Computed values

According to DFT-HSE06, a nearest-neighbor Hᵢ–La_Zr pair in ordered Hf₀.₅Zr₀.₅O₂ (space group Pc, #7) (modeled as an ordered alloy) has a spin magnetic moment in the +1 charge state of 1 Bohr magnetons, a spin magnetic moment in the 0 charge state of 0 Bohr magnetons and a spin magnetic moment in the -2 charge state of 0 Bohr magnetons.
According to DFT-HSE06, a nearest-neighbor Cuᵢ–Si_Hf pair in monoclinic HfO₂ has a spin magnetic moment in the +3 charge state of 0 Bohr magnetons, a spin magnetic moment in the +2 charge state of 1 Bohr magnetons, a spin magnetic moment in the +1 charge state of 0 Bohr magnetons, a spin magnetic moment in the 0 charge state of 1 Bohr magnetons and a spin magnetic moment in the -1 charge state of 0 Bohr magnetons.
At the DFT-HSE06 level, a nearest-neighbor Si_Ga–Al_Ga pair in InGaZnO₄ (space group P2/m, #10) (modeled as an ordered alloy) shows a spin magnetic moment in the +1 charge state of 0 Bohr magnetons.
At the DFT-HSE06 level, a nearest-neighbor W_In–Ge_In pair in bixbyite In₂O₃ (space group Ia3̄, #206) shows a spin magnetic moment in the +4 charge state of 0 Bohr magnetons and a spin magnetic moment in the +2 charge state of 0 Bohr magnetons.
At the DFT-HSE06 level, Fe on Ti's site in tetragonal SrTiO3 (space group I4/mcm) (remark: sensitive to the host's soft mode; the perfect host can distort, which the reference lacks) shows a spin magnetic moment in the +1 charge state of 3 Bohr magnetons, a spin magnetic moment in the -1 charge state of 5 Bohr magnetons and a spin magnetic moment in the -2 charge state of 4 Bohr magnetons.
According to DFT-HSE06, a nearest-neighbor Mg_Si–Mg_Si pair in β-Si₃N₄ (remark: Mg_Si–Mg_Si(-4) may not be converged) has a spin magnetic moment in the -4 charge state of 0 Bohr magnetons.
According to DFT-HSE06, a nearest-neighbor Si_Ge–P_Ge pair in α-quartz GeO₂ has a spin magnetic moment in the +1 charge state of 0 Bohr magnetons.
According to DFT-HSE06, a nearest-neighbor P_C–P_C pair in 4H-SiC has a spin magnetic moment in the +2 charge state of 0 Bohr magnetons.
At the DFT-HSE06 level, a nearest-neighbor Cᵢ–Sn_C pair in C (space group Fd3̄m, #227) (remark: Sn_C–C_i(-2) may not be converged) shows a spin magnetic moment in the -2 charge state of 0 Bohr magnetons.
According to DFT-HSE06, a nearest-neighbor Ti_Al–Hf_Al pair in wurtzite AlN (space group P6₃mc, #186) has a spin magnetic moment in the +2 charge state of 0 Bohr magnetons, a spin magnetic moment in the +1 charge state of 1 Bohr magnetons and a spin magnetic moment in the 0 charge state of 2 Bohr magnetons.
According to DFT-HSE06, P on Te's site next to P on Te's site in zinc-blende CdTe (space group F-43m) has a spin magnetic moment in the +2 charge state of 0 Bohr magnetons and a spin magnetic moment in the -2 charge state of 0 Bohr magnetons.
At the DFT-HSE06 level, a nearest-neighbor Fᵢ–Ga_Si pair in diamond cubic Si (space group Fd3̄m, #227) shows a spin magnetic moment in the 0 charge state of 0 Bohr magnetons.
At the DFT-HSE06 level, Va_O in rhombohedral LaAlO₃ shows a spin magnetic moment in the +2 charge state of 0 Bohr magnetons, a spin magnetic moment in the +1 charge state of 1 Bohr magnetons and a spin magnetic moment in the 0 charge state of 0 Bohr magnetons.
According to DFT-HSE06, a nearest-neighbor Va_Ga–Mg_Ga pair in wurtzite GaN (space group P6₃mc, #186) (remark: the host may rearrange around Mg_Ga–v_Ga(+1); Mg_Ga–v_Ga can rearrange into a lower defect) has a spin magnetic moment in the +1 charge state of 1 Bohr magnetons.
According to DFT-HSE06, a nearest-neighbor Va_B–C_N pair in cubic BN (remark: C_N–v_B(-3) may not be converged; C_N–v_B can rearrange into a lower defect) has a spin magnetic moment in the -3 charge state of 1 Bohr magnetons.
According to DFT-HSE06, F on O's site next to La on Zr's site in ZrSiO4 (space group I41/amd) has a spin magnetic moment in the +1 charge state of 1 Bohr magnetons and a spin magnetic moment in the 0 charge state of 0 Bohr magnetons.
According to DFT-HSE06, a nearest-neighbor Hᵢ–Hᵢ pair in low quartz (SiO₂) has a spin magnetic moment in the 0 charge state of 0 Bohr magnetons.
According to DFT-HSE06, a nearest-neighbor Ti_Zr–Mg_Zr pair in baddeleyite (ZrO₂) (remark: the host may rearrange around Mg_Zr–Ti_Zr(+2)) has a spin magnetic moment in the +2 charge state of 2 Bohr magnetons.
According to DFT-HSE06, a nearest-neighbor Va_La–Zr_La pair in hexagonal La₂O₃ (remark: the host may rearrange around Zr_La–v_La(0)) has a spin magnetic moment in the 0 charge state of 0 Bohr magnetons.
According to DFT-HSE06, As_Si in zinc-blende Si₀.₅Ge₀.₅ (modeled as an ordered alloy) has a spin magnetic moment in the +1 charge state of 0 Bohr magnetons.
According to DFT-HSE06, C on O's site next to Hf on Ga's site in beta-Ga2O3 (space group C2/m) (remark: C_O–Hf_Ga(+5) may not be converged; the host may rearrange around C_O–Hf_Ga(+5)) has a spin magnetic moment in the +5 charge state of 0 Bohr magnetons.
At the DFT-HSE06 level, a nearest-neighbor Zn_Sn–In_Sn pair in cassiterite (SnO₂) (remark: the host may rearrange around In_Sn–Zn_Sn(0)) shows a spin magnetic moment in the 0 charge state of 1 Bohr magnetons.
At the DFT-HSE06 level, interstitial F in CaF2 (space group Fm-3m) (remark: the host may rearrange around F_i(+1); another spin is within 0.1 eV) shows a spin magnetic moment in the +1 charge state of 0 Bohr magnetons.
According to DFT-HSE06, a nearest-neighbor Va_As–Sn_Ga pair in cubic GaAs (remark: Sn_Ga–v_As(-1) can rearrange into a lower defect; Sn_Ga–v_As can rearrange into a lower defect) has a spin magnetic moment in the -1 charge state of 1 Bohr magnetons.
According to DFT-HSE06, As on Ge's site next to interstitial H in diamond-cubic Ge (space group Fd-3m) has a spin magnetic moment in the 0 charge state of 0 Bohr magnetons.
According to DFT-HSE06, a nearest-neighbor Va_Si–P_Si pair in hafnon (HfSiO₄) (remark: P_Si–v_Si(-5) has rearranged away from the named sites; P_Si–v_Si(-5) may not be converged; P_Si–v_Si can rearrange into a lower defect) has a spin magnetic moment in the -5 charge state of 0 Bohr magnetons.